First-principles data

B25C6N25 [Pm] was studied in HSE06, where its volume of the unit cell equals 605.9 Å³, its number of formula units Z equals 1 and its volume per atom equals 10.82 Å³.

Ga1 In2 Sb3 [No. 119] was studied in PET-OMat-S (machine-learned potential), where its volume of the unit cell equals 411.7 Å³ and its number of formula units Z equals 2.

Within PBE, Ge2 Ni3 Ru1 Si2 [No. 6] is found to have a volume of the unit cell of 107.2 Å³ and a number of atoms in the cell of 8.

Au1 Bi1 O2 [No. 63] was studied in r2SCANh, where its volume of the unit cell equals 286.4 Å³ and its number of formula units Z equals 4.

Within r²SCAN, Al1 Br5 Cs2 [No. 123] is found to have a volume of the unit cell (8 atoms) of 310.8 Å³.

In2 Rh3 Sn2 [No. 166] was studied in r²SCAN, where its volume of the unit cell (hexagonal axes, 21 atoms) equals 386.8 Å³.

MgZn6O7 [R3m] was studied in MACE-MPA-0 (machine-learned potential), where its volume of the unit cell (hexagonal axes) equals 520.6 Å³ and its number of formula units Z equals 3.

Within r²SCAN, Li2 Pb1 Sn3 Te6 [No. 12] is found to have a volume of the unit cell of 716.7 Å³ and a number of atoms in the cell of 24.